Calculated properties

At the r2SCAN level, IrPt3Ge4 (Pm) shows a bulk modulus B0 of 173 GPa. At the r2SCAN level, LiAl3 (R-3m) shows a bulk modulus B0 of 61 GPa. According to r2SCAN, Zr2Te (C2/m) has a bulk modulus B0 of 102 GPa. At the r2SCAN level, PaS (Fm-3m) shows a bulk modulus B0 of 128 GPa. According to r2SCAN, DyZn5 (P6/mmm) has a bulk modulus B0 of 93 GPa. At the PET-OMAD-S (machine-learned potential) level, LaPtPdIn (P63mc) shows a bulk modulus B0 of 96 GPa. At the r2SCAN level, Ba12Ag6Sn (Im-3) shows a bulk modulus B0 of 16 GPa. At the PBEsol level, MgHg6Se6Te (R3m) shows a bulk modulus B0 of 49 GPa. According to r2SCAN+rVV10, Pt2RhS6 (C2/m) has a bulk modulus B0 of 59 GPa. At the r2SCAN+rVV10 level, AlSiSe3 (P-31m) shows a bulk modulus B0 of 37 GPa. At the r2SCAN level, Ca2VPt3Si4 (P-4m2) shows a bulk modulus B0 of 128 GPa. At the r2SCAN level, CaMnGe (P4/nmm) shows a bulk modulus B0 of 57 GPa. At the PBEsol level, Zr4Au (I4/mmm) shows a bulk modulus B0 of 114 GPa. According to PET-OMat-S (machine-learned potential), Zr2Pt2GaBi (I-42d) has a bulk modulus B0 of 123 GPa. According to r2SCAN, MgRh2RuO6 (R3) has a bulk modulus B0 of 215 GPa. According to r2SCAN, Pt2InSn2 (P63/mmc) has a bulk modulus B0 of 118 GPa. At the r2SCAN+U level, Ni2CrTi3(PO4)6 (R3) shows a bulk modulus B0 of 146 GPa. According to r2SCAN, MgO2 (Pa-3) has a bulk modulus B0 of 143 GPa. At the PBEsol level, Ca2Mn3As2O2 (I-4m2) shows a bulk modulus B0 of 71 GPa. At the r2SCAN level, Fe2Si3 (P-3m1) shows a bulk modulus B0 of 226 GPa. At the r2SCAN+U level, Ag2MgCoF6 (P21/c) shows a bulk modulus B0 of 97 GPa. At the r2SCAN level, MgIr2Cu (C2/m) shows a bulk modulus B0 of 198 GPa. At the r2SCAN level, ZrW2N4 (Pbcn) shows a bulk modulus B0 of 277 GPa. According to MACE-MPA-0 (machine-learned potential), PdCoSi2 (P21) has a bulk modulus B0 of 197 GPa.